Calculated properties

Zn₂VN₃ [Cmc2₁, No. 36], vanadium interstitial, in equilibrium with the phases into which the crystal would decompose by r2SCAN with HSE06 band edges (remark: further charges may be stable) -> formation energy E_f of the defect with charge +2 for a Fermi level at the top of the valence band 0.33 eV, formation energy E_f of the defect with charge +1 for a Fermi level at the top of the valence band 2.12 eV
rhombohedral DyOF, V(Dy), in the growth that favours it most by r2SCAN with HSE06 band edges -> formation energy E_f of the defect with charge +2 for a Fermi level at the top of the valence band 2.90 eV, formation energy E_f of the defect with charge +1 for a Fermi level at the top of the valence band 3.92 eV, formation energy E_f of the defect with charge 0 for a Fermi level at the top of the valence band 5.76 eV, formation energy E_f of the defect with charge -2 for a Fermi level at the top of the valence band 9.58 eV, formation energy E_f of the defect with charge -3 for a Fermi level at the top of the valence band 11.73 eV
Hf₂TeS₆ [C2/m, No. 12], V(Hf), in the growth that favours it most by r2SCAN+rVV10 with HSE06 band edges -> formation energy E_f of the defect with charge -3 for a Fermi level at the top of the valence band 5.15 eV, formation energy E_f of the defect with charge -4 for a Fermi level at the top of the valence band 5.78 eV
Cu₃NbSe₂S₂ [Cmm2, No. 35], F(S), in the growth that favours it most by r2SCAN with HSE06 band edges -> formation energy E_f of the defect with charge +1 for a Fermi level at the top of the valence band 0.89 eV, formation energy E_f of the defect with charge 0 for a Fermi level at the top of the valence band 2.38 eV, formation energy E_f of the defect with charge -1 for a Fermi level at the top of the valence band 4.60 eV